Formula & Symmetry & System & Method & Result \\
\hline
InBiSe$_2$ & No. 12 & - & r²SCAN+rVV10 & volume 30.1 Å³/atom \\
Zn$_7$Nb$_6$ & No. 166 & (10$\bar{1}$1) face, terminated by Nb over Zn & DFT (r2SCAN) & work function 4.04 eV \\